Simulation summary

With MACE-MPA-0 (machine-learned potential), we obtain for spinel Ni₃O₄ a cell volume (56 atoms) of 555.6 Å³. Calculations on LaMgAlS₄ in Ama2 with DFT (r2SCAN) yield a unit cell volume of 642.6 Å³ and a number of atoms in the cell of 28. Calculations on AgAl in P2₁3 with SevenNet-l3i5 (machine-learned potential) yield a conventional cell volume (8 atoms) of 135.3 Å³. Calculations on Sr₄PtAsO in I4mm with r2SCAN+rVV10 yield a cell volume (Z = 2) of 371.7 Å³ and a volume per atom of 26.55 Å³. Calculations on Ga₃Al₃AsP₂Sb₃ in P31m with PET-MAD-S 1.6+D3(BJ) (machine-learned potential) yield a volume of the unit cell (Z = 1) of 294.7 Å³. With DFT (r2SCAN), we obtain for Ba₂AlBiO₆ in Fm-3m a cell volume V (Z = 4) of 537.0 Å³ and a volume per atom of 13.42 Å³. Calculations on ZrNb₂Si₆ in C222 with DFT (PBE) yield a unit cell volume of 275.9 Å³ and a number of formula units Z of 2. With HSE06+D3(BJ), we obtain for La₄TeSe₃Cl₄ in Fmm2 (remark: doubtful: it relaxed to a cell whose proportions differ from the given one's by over 8%) a volume of the unit cell (Z = 4) of 1432 Å³. With rev-vdW-DF2, we obtain for LaPdBi in F-43m a unit cell volume (12 atoms) of 329.3 Å³. With DFT (r2SCAN), we obtain for Cs₂Rb₄OTe₂ in C2/m a unit-cell volume of 705.8 Å³ and a number of atoms in the cell of 18. Calculations on FeVO₄ in Cmcm with DFT (PBEsol) yield a unit cell volume of 281.0 Å³ and a number of atoms in the cell of 24. Calculations on Pb₃Zr₂S₇ in I4/mmm with PET-OMat-S (machine-learned potential) yield a cell volume V (24 atoms) of 613.2 Å³ and a volume per atom of 25.55 Å³. With MACE-MPA-0 (machine-learned potential), we obtain for Mo2TaNbC4 in Pmm2 a unit cell volume of 87.54 Å³ and a number of atoms in the cell of 8. Calculations on La₄CuIn in P4/mmm with DFT (PBEsol) yield a cell volume V (Z = 1) of 171.7 Å³. Calculations on (AsH₃)(As₄S₄) in P1 with r2SCAN+rVV10 yield a unit cell volume (Z = 1) of 289.6 Å³ and a volume per atom of 24.13 Å³. Calculations on MoPt₃ in Pmmn with OFR2 yield a unit-cell volume of 120.3 Å³, a number of formula units Z of 2 and a volume per atom of 15.04 Å³. With DFT (PBEsol), we obtain for TiW₂ in Fmmm a unit-cell volume of 188.1 Å³ and a number of atoms in the cell of 12. With r2SCAN+U, we obtain for KGe₂V₃O₉ in Cmcm a unit cell volume of 818.4 Å³ and a number of formula units Z of 4. Calculations on ordered SnS₀.₅Se₀.₅ in R-3m with DFT (PBEsol) yield a cell volume V (hexagonal axes) of 300.0 Å³ and a number of atoms in the cell of 12. With DFT (r2SCAN), we obtain for Sr₄Bi₃Te in Pm-3m a unit cell volume of 315.7 Å³ and a number of formula units Z of 1. Calculations on Ru3Te5Se in Cm with DFT (r2SCAN) yield a volume of the unit cell (Z = 2) of 417.9 Å³. Calculations on TaP in Fm-3m with DFT (r2SCAN) yield a unit cell volume (8 atoms) of 128.5 Å³. With DFT (PBE), we obtain for AgCuIn₄ in I422 a conventional cell volume (Z = 2) of 262.9 Å³. Calculations on Ba₂NiAu in Amm2 with DFT (r2SCAN) yield a unit-cell volume of 253.0 Å³, a number of formula units Z of 2 and a volume per atom of 31.63 Å³. With MS2, we obtain for CuInSe₂ in I-42m a unit-cell volume of 415.9 Å³, a number of formula units Z of 4 and a volume per atom of 25.99 Å³. Calculations on MnB₂O₄ in I-4 with r2SCAN+U yield a cell volume V of 122.4 Å³ and a number of formula units Z of 2. Calculations on PCl₃ in P6₃ with rev-vdW-DF2 yield a cell volume V (8 atoms) of 229.7 Å³ and a volume per atom of 28.71 Å³. With PET-OMat-S (machine-learned potential), we obtain for Ca₃Cu₇MgZn in R3m a unit cell volume (hexagonal axes, Z = 3) of 623.3 Å³. Calculations on Ca₄ZrO₆ in R-3c with DFT (PBEsol) yield a unit cell volume (hexagonal axes) of 891.2 Å³ and a number of atoms in the cell of 66. With r2SCAN+rVV10, we obtain for Hg₃GeTe₅ in C222₁ a unit-cell volume (36 atoms) of 1229 Å³ and a volume per atom of 34.13 Å³. With PET-OMat-S (machine-learned potential), we obtain for luzonite-type In₀.₂₅Ga₀.₇₅P in P-43m a cell volume V (8 atoms) of 177.7 Å³. Calculations on Cd₂HgS₃ in I-4m2 with vdW-DF-cx yield a volume of the unit cell (Z = 2) of 308.7 Å³.